First-principles data

## rhombohedral Cd2Mg2CsP3 (space group R-3m)
SCAN+rVV10 results
unit cell volume (hexagonal axes): 601.0 Å³
number of formula units Z: 3
volume per atom: 25.04 Å³

## orthorhombic RhLuGe (space group Pnma)
DFT-PBEsol results
unit cell volume (12 atoms): 209.0 Å³

## Y5Zn2Sb (space group I4/mcm)
DFT-r2SCAN results
unit cell volume (Z = 4): 839.4 Å³

## orthorhombic Sn4ZnCdO10 (space group Amm2)
DFT (LDA) results
unit cell volume: 423.9 Å³
number of atoms in the cell: 32

## rhombohedral IrY6Se12 (space group R-3)
DFT-PBEsol results
unit cell volume (hexagonal axes, Z = 3): 1434 Å³

## indium phosphide (InP)
PBE+D3(BJ) results
unit cell volume: 206.3 Å³
number of formula units Z: 4

## Co2AlSi (space group P4/mmm)
DFT-PBEsol results
unit cell volume: 43.09 Å³
number of formula units Z: 1
volume per atom: 10.77 Å³

## SrHfO3 (space group R3m)
DFT (LDA) results
unit cell volume (hexagonal axes): 202.7 Å³
number of atoms in the cell: 15

## orthorhombic GaSc2N3 (space group Pmmm)
DFT-PBEsol results
unit cell volume (Z = 2): 128.4 Å³

## monoclinic AuV5 (space group P2/m)
DFT-r2SCAN results
unit cell volume (Z = 1): 82.95 Å³

## trigonal B2NP (space group P3m1)
DFT (LDA) results
unit cell volume: 34.04 Å³
number of atoms in the cell: 4

## cubic In4As3N (space group P-43m)
DFT-PBEsol results
unit cell volume: 195.9 Å³
number of formula units Z: 1

## hcp rhodium metal
PET-OMAD-S (machine-learned potential) results
unit cell volume (2 atoms): 26.95 Å³
volume per atom: 13.48 Å³

## Hf2Zr2VMoNi2 (space group I4mm)
DFT-r2SCAN results
unit cell volume (Z = 2): 277.1 Å³
volume per atom: 17.32 Å³

## monoclinic AuAg2Na3F6 (space group C2/m)
DFT-PBEsol results
unit cell volume (24 atoms): 359.3 Å³
volume per atom: 14.97 Å³

## InGaAlN3 (space group P3m1)
PET-OMat-S (machine-learned potential) results
unit cell volume (6 atoms): 76.51 Å³
volume per atom: 12.75 Å³

## cubic AlGa7Sb8 (space group F-43m)
r2SCAN+rVV10 results
unit cell volume: 1826 Å³
number of formula units Z: 4
volume per atom: 28.53 Å³

## orthorhombic NiPtFe2 (space group Pmmm)
EAM (force field) results
unit cell volume: 47.31 Å³
number of atoms in the cell: 4

## orthorhombic LiSiB6 (space group Cmce)
DFT-r2SCAN results
unit cell volume (Z = 8): 563.8 Å³

## monoclinic YbMn4Cm3O12 (space group Pm)
r2SCAN+U results
unit cell volume (20 atoms): 234.0 Å³
volume per atom: 11.70 Å³

## Sc3Al2BN6 (space group C2/m)
MACE-MPA-0 (machine-learned potential) results
unit cell volume (Z = 2): 259.1 Å³

## rhombohedral In8P3NAs4 (space group R3m)
revPBE results
unit cell volume (hexagonal axes): 1317 Å³
number of atoms in the cell: 48

## tetragonal PbTiO3 (space group P4mm)
DFT-PBEsol results
unit cell volume (5 atoms): 62.93 Å³

## monoclinic TiZrCl8 (space group P2)
PET-OMAD-S+D3(BJ) (machine-learned potential) results
unit cell volume: 243.4 Å³
number of formula units Z: 1
volume per atom: 24.34 Å³